Computed values

crystal & space group & theory & remark & result \\
\hline
Au$_{2}$SrO$_{4}$ & I4$_{1}$/a & r2SCAN + spin-orbit coupling & - & undoped Seebeck coefficient with scattering by density of states (900 K) -586 μV/K \\
Ta$_{2}$TiMg$_{2}$N$_{6}$ & C2/m & r2SCAN + spin-orbit coupling & The undoped crystal's own electrons and holes change the coefficient by 10 μV/K or more up to 10¹⁸ per cm³ at 900 K, and the second set's often at heavier doping and lower temperature too. Those values hang on the gap, and on giving electrons and holes the same relaxation time. r2SCAN usually makes a gap too narrow. HSE06 gives these bands a gap of 1.65 eV & undoped Seebeck coefficient with scattering by density of states (600 K) -212 μV/K; undoped Seebeck coefficient with scattering by density of states (900 K) -184 μV/K \\